r2SCAN+U run on Li9V5Si2O16 [P-1] finished: volume of the conventional unit cell (32 atoms) = 272.0 Å³
r²SCAN run on MgS2O7 [P-1] finished: volume of the conventional unit cell (Z = 2) = 270.2 Å³
r2SCAN+rVV10 run on Na3AuS2 [R-3c] finished: volume of the conventional unit cell (hexagonal axes, Z = 6) = 817.2 Å³
r2SCAN+D3(BJ) run on NbTiMoS6 [P3m1] finished: volume of the conventional unit cell = 168.0 Å³, number of formula units Z = 1
r²SCAN run on CoNiPd2 [P-6m2] finished: volume of the conventional unit cell (Z = 2) = 104.9 Å³
r2SCAN+rVV10 run on CaPd2PSb [I4mm] finished: volume of the conventional unit cell (Z = 2) = 194.8 Å³
LDA run on Ta2MoAlN2 [P4/nmm] finished: volume of the conventional unit cell = 142.9 Å³, number of atoms in the cell = 12
r²SCAN run on VCr2Cu [P4/nmm] finished: volume of the conventional unit cell (Z = 2) = 102.6 Å³
HSE run on Mg2Hf4CN [P-3m1] finished: volume of the conventional unit cell = 142.3 Å³, number of atoms in the cell = 8
r²SCAN run on YCoPH [P4/nmm] finished: volume of the conventional unit cell (Z = 2) = 104.5 Å³
r2SCAN+rVV10 run on Al4Si4TeSe3 [Pm] finished: volume of the conventional unit cell = 293.1 Å³, number of formula units Z = 1
PET-MAD-S 1.6 (machine-learned potential) run on SnGe2S3 [Immm] finished: volume of the conventional unit cell (Z = 2) = 258.9 Å³